Calculated properties

Task: estimate the r²SCAN+U+rVV10 result for copper(II) tetrachlorogallate in No. 14.
Answer: total magnetic moment per formula unit 1.00 μB

Task: estimate the hybrid DFT (HSE06) result for NbVO₄ in No. 10 (remark: not the ground state).
Answer: total spin moment per formula unit 0.00 μB

Task: estimate the DFT (r2SCAN) result for Y₃Cu₂In₃ in No. 189.
Answer: total spin moment 0.00 μB per formula unit

Q: What does DFT (r2SCAN) give for Ca3P2 in R-3c?
A: The magnetic moment is 0.00 μB per formula unit.

Task: estimate the revTPSS result for B2 CoFe in Pm-3m.
Answer: magnetic moment per formula unit 4.57 μB

Q: What does DFT (r2SCAN) give for PuIn4 in Imma?
A: The net magnetic moment is 0.00 μB/formula unit.

Q: What does r²SCAN+rVV10 give for Cr₃MoSe₈ in No. 6?
A: The total spin moment is 0.00 μB per formula unit.

Task: estimate the r²SCAN+U+rVV10 result for CsMnCl₄ in No. 63 (remark: the magnetic order is undecided).
Answer: M_tot per f.u. 4.00 Bohr magnetons

Task: estimate the DFT (r2SCAN) result for yttrium zirconate in No. 2.
Answer: M_tot per f.u. 0.00 Bohr magnetons

Q: What does DFT (r2SCAN) give for BaTlH in No. 63?
A: The magnetic moment per formula unit is 0.00 μB.

Task: estimate the DFT (r2SCAN) result for LiIr in Pm-3m.
Answer: total spin moment per formula unit 0.00 μB

Q: What does DFT (PBEsol) give for EuScAl₈ in No. 12 (remark: another spin order may be lower)?
A: The net moment is 6.86 μB/formula unit.

Task: estimate the DFT (PBE) result for CsPt₂Zn in No. 194.
Answer: M_tot per f.u. 0.00 Bohr magnetons

Task: estimate the DFT (r2SCAN) result for InGa₃ in No. 8.
Answer: net moment 0.00 μB/formula unit

Q: What does HSE06+D3 give for PtGeS₃ in No. 51?
A: The magnetic moment is 0.00 μB/formula unit.

Q: What does r²SCAN+rVV10 give for Cs₂CoNbS₄ in No. 2?
A: The magnetic moment per formula unit is 2.0 μB.

Task: estimate the DFT (PBE) result for Ag3P11 in Cm.
Answer: magnetic moment per formula unit 0.00 μB

Q: What does DFT (r2SCAN) give for LuYBi₂ in No. 166?
A: The magnetic moment is 0.00 μB per formula unit.

Q: What does DFT (r2SCAN) give for Li₂CuRe₃O₁₂ in No. 97?
A: The net moment is 0.00 μB/formula unit.

Q: What does DFT (r2SCAN) give for Mg₃₀CdZnO₃₂ in No. 123?
A: The net moment is 0.00 μB/formula unit.

Q: What does DFT (PBEsol) give for Hf₂FeN in No. 166 (remark: another spin order may be lower)?
A: The total magnetic moment per formula unit is 0.70 μB.

Task: estimate the r²SCAN+rVV10 result for RbCaI3 in Pnma.
Answer: total magnetic moment 0.00 μB per formula unit

Q: What does DFT (r2SCAN) give for CoPtSi in F-43m?
A: The net magnetic moment is 0.00 μB per formula unit.

Q: What does DFT (r2SCAN) give for GdIr₃ in No. 194 (remark: the magnetic order is undecided)?
A: The total magnetic moment per formula unit is 6.91 μB.